InSbSe₂ [No. 166], hole carriers by r²SCAN + spin-orbit coupling (remark: The undoped crystal's own electrons and holes change the coefficient by 10 μV/K or more up to 10²⁰ per cm³ at 300 K, up to 10²⁰ at 600 K and up to 10²⁰ at 900 K, and the second set's often at heavier doping and lower temperature too. Those values hang on the overlap, and on giving electrons and holes the same relaxation time. r2SCAN can close a real gap. HSE06 gives these bands no gap) -> maximum S²σ/τ at 300 K 31 ×10¹⁰ W/(m K² s), maximum S²σ/τ at 600 K 92 ×10¹⁰ W/(m K² s), maximum S²σ/τ at 900 K 140 ×10¹⁰ W/(m K² s)
TaGa₃Ba₃Si₂O₁₄ [No. 150], electrons in the conduction band by r²SCAN + spin-orbit coupling -> peak relaxation-time-normalized power factor at 300 K with S at least 100 μV K⁻¹ in absolute value 3.8 ×10¹⁰ W/(m K² s)
NaKGeO₃ [No. 33], hole carriers by r²SCAN + spin-orbit coupling (remark: The holes are so heavy that they may hop rather than move in bands, which the calculation assumes) -> maximum S²σ/τ at 300 K 13 ×10¹⁰ W/(m K² s), maximum S²σ/τ at 600 K 15 ×10¹⁰ W/(m K² s), maximum S²σ/τ at 900 K 14 ×10¹⁰ W/(m K² s)
hardystonite (ZnCa₂Si₂O₇), electrons in the conduction band by r²SCAN + spin-orbit coupling -> maximum S²σ/τ at 300 K 2.9 ×10¹⁰ W/(m K² s), maximum S²σ/τ at 600 K 7.9 ×10¹⁰ W/(m K² s), maximum S²σ/τ at 900 K 14 ×10¹⁰ W/(m K² s)
CdZnSe2 [Pmn21], electrons by HSE06 + spin-orbit coupling -> maximum S²σ/τ at 300 K 1.4 ×10¹⁰ W/(m K² s), maximum S²σ/τ at 600 K 3.9 ×10¹⁰ W/(m K² s), maximum S²σ/τ at 900 K 7.0 ×10¹⁰ W/(m K² s)
Zr2Ru3Sb2 [R3m], electrons by r²SCAN + spin-orbit coupling (remark: The undoped crystal's own electrons and holes change the coefficient by 10 μV/K or more up to 10¹⁹ per cm³ at 600 K and up to 10²⁰ at 900 K, and the second set's often at heavier doping and lower temperature too. Those values, of which some even have their sign reversed, hang on the gap, and on giving electrons and holes the same relaxation time. HSE06 gives these bands a gap of 1.15 eV) -> maximum S²σ/τ at 300 K 35 ×10¹⁰ W/(m K² s), maximum S²σ/τ at 600 K 45 ×10¹⁰ W/(m K² s), maximum S²σ/τ at 900 K 45 ×10¹⁰ W/(m K² s)
elpasolite TbNaCs₂Cl₆, hole carriers by r²SCAN + spin-orbit coupling -> maximum S²σ/τ at 300 K 25 ×10¹⁰ W/(m K² s), maximum S²σ/τ at 600 K 37 ×10¹⁰ W/(m K² s), maximum S²σ/τ at 900 K 41 ×10¹⁰ W/(m K² s)
Tl3SbS4 [P-1], holes by HSE06 + spin-orbit coupling -> maximum S²σ/τ at 300 K 11 ×10¹⁰ W/(m K² s), maximum S²σ/τ at 600 K 20 ×10¹⁰ W/(m K² s), maximum S²σ/τ at 900 K 26 ×10¹⁰ W/(m K² s)
P₂S₇ [No. 2], hole carriers by HSE06 + spin-orbit coupling -> maximum S²σ/τ at 300 K 8.0 ×10¹⁰ W/(m K² s), maximum S²σ/τ at 600 K 13 ×10¹⁰ W/(m K² s)
C12H6N4O2Zn [Pc], holes by HSE06 + spin-orbit coupling -> maximum S²σ/τ at 300 K 5.4 ×10¹⁰ W/(m K² s), maximum S²σ/τ at 600 K 10 ×10¹⁰ W/(m K² s), maximum S²σ/τ at 900 K 14 ×10¹⁰ W/(m K² s)
NdRbO₂ [No. 166], hole carriers by r²SCAN + spin-orbit coupling -> maximum S²σ/τ at 300 K 49 ×10¹⁰ W/(m K² s), maximum S²σ/τ at 600 K 53 ×10¹⁰ W/(m K² s), maximum S²σ/τ at 900 K 51 ×10¹⁰ W/(m K² s)
Sm3AlC [Pm-3m], electrons by r²SCAN + spin-orbit coupling (remark: The undoped crystal's own electrons and holes change the coefficient by 10 μV/K or more up to 10²¹ per cm³ at 300 K, up to 10²¹ at 600 K and up to 10²¹ at 900 K, and the second set's often at heavier doping and lower temperature too. Those values, of which some even have their sign reversed, hang on the overlap, and on giving electrons and holes the same relaxation time. r2SCAN can close a real gap) -> maximum S²σ/τ at 300 K 10 ×10¹⁰ W/(m K² s), maximum S²σ/τ at 600 K 17 ×10¹⁰ W/(m K² s), maximum S²σ/τ at 900 K 13 ×10¹⁰ W/(m K² s)
In₄CdAs₄Se [No. 160], hole carriers by r²SCAN + spin-orbit coupling (remark: The undoped crystal's own electrons and holes change the coefficient by 10 μV/K or more up to 10¹⁸ per cm³ at 300 K, up to 10¹⁹ at 600 K and up to 10²⁰ at 900 K, and the second set's often at heavier doping and lower temperature too. Those values, of which some even have their sign reversed, hang on the gap, and on giving electrons and holes the same relaxation time. r2SCAN usually makes a gap too narrow. HSE06 gives these bands a gap of 0.35 eV) -> maximum S²σ/τ at 300 K 4.6 ×10¹⁰ W/(m K² s), maximum S²σ/τ at 600 K 14 ×10¹⁰ W/(m K² s)
Zn(N3)2 [P21/c], holes by r²SCAN + spin-orbit coupling -> maximum S²σ/τ at 300 K 8.0 ×10¹⁰ W/(m K² s), maximum S²σ/τ at 600 K 12 ×10¹⁰ W/(m K² s), maximum S²σ/τ at 900 K 14 ×10¹⁰ W/(m K² s)
AlTlSe₂ [No. 140], hole carriers by HSE06 + spin-orbit coupling -> maximum S²σ/τ at 300 K 8.6 ×10¹⁰ W/(m K² s), maximum S²σ/τ at 600 K 18 ×10¹⁰ W/(m K² s), maximum S²σ/τ at 900 K 27 ×10¹⁰ W/(m K² s)
Rb₂H₃PO₈Se [No. 7], hole carriers by r²SCAN + spin-orbit coupling (remark: The holes are so heavy that they may hop rather than move in bands, which the calculation assumes) -> maximum S²σ/τ at 300 K 4.5 ×10¹⁰ W/(m K² s), maximum S²σ/τ at 600 K 4.1 ×10¹⁰ W/(m K² s), maximum S²σ/τ at 900 K 3.5 ×10¹⁰ W/(m K² s)